DFT results

O replacing N at the interface between In0.25Ga0.75N and the GaN(0001) substrate, sheet concentration of 2.85×10¹⁴ atoms/cm²
functional: DFT (r2SCAN)
energy of segregation to the interface from within GaN: -0.49 eV
energy of segregation to the interface from within In0.25Ga0.75N: 0.01 eV
partition energy E_part (in In0.25Ga0.75N − in GaN): -0.50 eV

4H-SiC(0001) covered by SiO2, with fluorine in an interstitial site at the interface, sheet concentration of 1.74×10¹⁴ atoms/cm²
functional: hybrid DFT (HSE06)
remark: a nearly equal site gives another shift; an idealized interface; this method failed its lab check
impurity segregation energy at the interface with respect to the 4H-SiC bulk: -3.03 eV
upward shift of the SiO2 band edges relative to those of SiC caused by the dopant: 0.00 eV

Bi in place of Ge or Si at the interface of NiSi0.5Ge0.5(10-1) on Si0.5Ge0.5(111), 1.88×10¹⁴ per cm²
functional: hybrid DFT (HSE06)
remark: an idealized interface; the same calculation in r2SCAN failed its lab check
energy of segregation to the interface from within Si0.5Ge0.5: -1.14 eV
energy of segregation to the interface from within NiSi0.5Ge0.5: -0.93 eV
partition energy E_part (in NiSi0.5Ge0.5 − in Si0.5Ge0.5): -0.21 eV
change in electron barrier height upon doping: -0.05 eV

Si→As substitution at the NiSi2(110)/Si(110) junction interface, sheet concentration of 0.8×10¹⁴ atoms/cm²
functional: DFT (r2SCAN)
remark: a nearly equal site gives another shift; an idealized interface; this method failed its lab check
impurity energy at the interface relative to the Si interior: -0.50 eV
energy of segregation to the interface from within NiSi2: -0.85 eV
change in electron barrier height upon doping: -0.14 eV

interfacial Pd_Ti in TiSi(111)/Si(001), sheet concentration of 1.12×10¹⁴ atoms/cm²
functional: DFT (r2SCAN)
remark: another sort of site lies lower; an idealized interface; this method failed its lab check
energy of segregation to the interface from within TiSi: -0.98 eV
change in electron barrier height upon doping: 0.04 eV

As in place of Ge or Si at the interface of NiSi0.5Ge0.5(010) on Si0.5Ge0.5(001), 1.62×10¹⁴ per cm²
functional: DFT (r2SCAN)
remark: a nearly equal site gives another shift; the reference site may not be converged; an idealized interface; this method failed its lab check
energy of segregation to the interface from within Si0.5Ge0.5: -0.67 eV
energy of segregation to the interface from within NiSi0.5Ge0.5: -0.27 eV
partition energy E_part (in NiSi0.5Ge0.5 − in Si0.5Ge0.5): -0.40 eV